Computed values

We ran r²SCAN+rVV10 with HSE06 band edges on Zn vacancy in Mg3ZnSe4 [P-43m] (in the growth that favours it most) and found that its defect formation energy E^f for a mid-gap Fermi level is 1.72 eV.
We ran r²SCAN with HSE06 band edges on Li incorporated on the Ca sublattice (LiCa) in CaGe4O9 [C2] (growth conditions most conducive to defect formation) and found that its defect formation energy E^f for a mid-gap Fermi level is 1.24 eV.
We ran r²SCAN+rVV10 with HSE06 band edges on F incorporated on the S sublattice (FS) in Mg2TeS [P3m1] (growth conditions most conducive to defect formation) and found that its defect formation energy E^f for a mid-gap Fermi level is 0.82 eV.
When Er incorporated on the Y sublattice (ErY) in AlMgYSe4 [Imma] (growth conditions most conducive to defect formation) is calculated with r²SCAN+rVV10 with HSE06 band edges, the defect formation energy E^f for a mid-gap Fermi level is 0.01 eV.